First-principles data

Formula; Symmetry; Theory; AFQMC atomization energy per atom [eV per atom]; Fraction of the cohesive energy due to electron correlation [%]
thortveitite-type scandium pyrogermanate; -; AFQMC on cohesion (with the RPA's size correction); 6.015; 34
Ba2BeN2; I4/mmm; AFQMC on cohesion (with the RPA's size correction); 4.223; 46
chalcopyrite CuAlSe2; I-42d; AFQMC on cohesion (with the RPA's size correction); 3.92; 41
HgPt3O6; Cmmm; AFQMC on cohesion (with the RPA's size correction); 4.04; 68